First-principles data

We ran r²SCAN+rVV10 on ScCoPdIn in P4/nmm and found that its formation energy from the elements is -0.58 eV atom⁻¹.
When TiRhPdGe in I-4m2 is calculated with r2SCAN meta-GGA, the ρ × λ (worst axis) is 20.9 ×10⁻¹⁶ Ω m².
We ran r2SCAN meta-GGA on the (111) surface of Nb2C in Pbcn (ending in Nb over Nb, Nb and 2 C) and found that its Δz of surface Nb (positive away from the slab center) is -0.21 Å.
When Mg6InGa6 in Immm is calculated with r2SCAN meta-GGA, the Ga 4p electron count per atom (filled states) is 2.6 and the Ga 4p-band center vs. E_F (occupied states) is -3.50 eV.
When PdCs2Br2Cl2 in Cmmm is calculated with r²SCAN+rVV10 shifted to the HSE06 gap, the refractive index for 589 nm light polarised parallel to the a-axis is 1.90, the refractive index n_b at 589 nm is 1.81 and the n (E ∥ c, λ = 589 nm) is 1.64.
We ran r2SCAN meta-GGA on the (001) surface of Nb3Al2C in P4132 (8.8 Å film) and found that its average nearest-neighbor distance is 2.280 Å, its slab thickness between the outermost nuclei is 7.988 Å and its smallest interatomic separation is 1.969 Å.
When ZrS2 in P63mc (at 300 K) is calculated with r²SCAN+rVV10, the κ_L ∥ a (within one 100 nm grain) is 8.2 W m⁻¹ K⁻¹, the grain-interior phonon thermal conductivity parallel to b at 100 nm grain size is 8.2 W m⁻¹ K⁻¹ and the lattice thermal conductivity κ_L of an individual 100 nm crystallite along the c axis is 1.3 W m⁻¹ K⁻¹.
We ran r2SCAN meta-GGA on NdTm3S6 in P21/m and found that its B/G ratio is 2.05, its longitudinal wave velocity is 4.67 km s⁻¹, its shear wave velocity is 2.54 km s⁻¹, its Debye-averaged speed of sound is 2.83 km s⁻¹, its θ_D is 297 K and its minimum lattice thermal conductivity is 0.67 W m⁻¹ K⁻¹.